With HSE12, we obtain for tetragonal AuPt₅ in P4/mmm a unit cell volume (6 atoms) of 93.05 Å³ and a volume per atom of 15.51 Å³.
With r²SCAN, we obtain for tetragonal Al₅NbSiTi in P4/mmm a unit cell volume (8 atoms) of 122.4 Å³ and a volume per atom of 15.30 Å³.
With MS0, we obtain for tetragonal Au₆MgPt in I4/mmm a unit cell volume (16 atoms) of 262.2 Å³.
Calculations on hexagonal CoHf₆Se₂ in P6̄2m with PBEsol yield a unit cell volume (Z = 1) of 163.5 Å³ and a volume per atom of 18.16 Å³.
With r²SCAN, we obtain for BaBC7 in P-6m2 a unit cell volume of 117.3 Å³ and a number of formula units Z of 1.
With r²SCAN, we obtain for tetragonal MnN₃Sb₂Th₃ in P4/nmm a unit cell volume of 398.5 Å³, a number of formula units Z of 2 and a volume per atom of 22.14 Å³.
With PBEsol, we obtain for orthorhombic CuSe₃ThTl in Cmcm a unit cell volume (24 atoms) of 633.9 Å³.
Calculations on rhombohedral ordered Hf₁.₅Zr₀.₅Mo₃Cr in R3m with r²SCAN yield a unit cell volume (hexagonal axes, 36 atoms) of 618.6 Å³.
Calculations on tetragonal BLiMgN₂ in I4̄m2 with SevenNet-0 (machine-learned potential) yield a unit cell volume of 129.2 Å³ and a number of formula units Z of 2.
Calculations on triclinic C₁₅H₁₆INORu in P1̄ with r2SCAN+rVV10 yield a unit cell volume of 700.7 Å³, a number of atoms in the cell of 70 and a volume per atom of 10.01 Å³.
Calculations on tetragonal FePtZr₄ in P4/mcc with r²SCAN yield a unit cell volume of 237.0 Å³ and a number of atoms in the cell of 12.
With PET-OMAD-S (machine-learned potential), we obtain for TaNbC2 in P2/m a unit cell volume of 43.93 Å³, a number of atoms in the cell of 4 and a volume per atom of 10.98 Å³.
Calculations on monoclinic Bi₃SbTe₆ in Cm with PBE+D3(BJ) yield a unit cell volume of 662.1 Å³ and a number of atoms in the cell of 20.
With PBEsol, we obtain for orthorhombic FeGeO₃ in Cmcm a unit cell volume (Z = 4) of 188.6 Å³.
With vdW-DF3-opt2, we obtain for GdVO4 in I41/amd a unit cell volume of 330.2 Å³, a number of atoms in the cell of 24 and a volume per atom of 13.76 Å³.
Calculations on Rb2NaScF6 in Fm-3m with r²SCAN yield a unit cell volume of 629.2 Å³, a number of formula units Z of 4 and a volume per atom of 15.73 Å³.
With PBEsol, we obtain for Au2Sn in Cmc21 a unit cell volume (Z = 4) of 242.9 Å³.
With r²SCAN, we obtain for cubic CrH₂ in Fm3̄m (remark: not the ground state; doubtful) a unit cell volume of 81.85 Å³ and a number of formula units Z of 4.
Calculations on tetragonal LiMnO₄P in I4̄ with PET-OMat-S (machine-learned potential) yield a unit cell volume (14 atoms) of 182.2 Å³.
Calculations on orthorhombic CaPt₅Si₂ in Immm with r²SCAN yield a unit cell volume (16 atoms) of 265.0 Å³.
With PBEsol, we obtain for trigonal SrTe₃Zn₂ in P3̄m1 a unit cell volume (Z = 1) of 161.0 Å³.
Calculations on Ga2AlAs3 in C222 with r²SCAN yield a unit cell volume of 547.6 Å³, a number of formula units Z of 4 and a volume per atom of 22.81 Å³.
With SOGGA, we obtain for rhombohedral ordered Ti₃W₀.₅Mo₀.₅C₂ in R3m a unit cell volume (hexagonal axes) of 450.0 Å³ and a number of atoms in the cell of 36.
Calculations on MgCd6S7 in R3m with PBEsol yield a unit cell volume (hexagonal axes) of 1028 Å³, a number of atoms in the cell of 42 and a volume per atom of 24.48 Å³.
With r²SCAN, we obtain for monoclinic Cu₂SeSnTe₃Zn in Cm a unit cell volume (16 atoms) of 435.3 Å³ and a volume per atom of 27.21 Å³.
With MACE-MPA-0 (machine-learned potential), we obtain for trigonal AlCo in P3̄m1 a unit cell volume (6 atoms) of 79.06 Å³ and a volume per atom of 13.18 Å³.
Calculations on rhombohedral Mg₂SeTe in R3m with r2SCAN+rVV10 yield a unit cell volume (hexagonal axes) of 354.7 Å³, a number of formula units Z of 3 and a volume per atom of 29.56 Å³.
Calculations on rhombohedral PbSi₉ in R3m with PBE yield a unit cell volume (hexagonal axes) of 662.8 Å³ and a number of atoms in the cell of 30.
With PBEsol, we obtain for orthorhombic HfO₆SnTe₂Zr₂ in Fmm2 a unit cell volume of 916.9 Å³, a number of atoms in the cell of 48 and a volume per atom of 19.10 Å³.
Calculations on rhombohedral C₅NbTa₂W₂ in R3̄m with PBEsol yield a unit cell volume (hexagonal axes, 30 atoms) of 320.7 Å³.
Calculations on orthorhombic H₂NaO₄V in Pnma with r²SCAN yield a unit cell volume of 395.8 Å³, a number of formula units Z of 4 and a volume per atom of 12.37 Å³.
Calculations on tetragonal Ag₆CaSb₂ in P4/mmm with MACE-MPA-0 (machine-learned potential) yield a unit cell volume of 199.4 Å³ and a number of atoms in the cell of 9.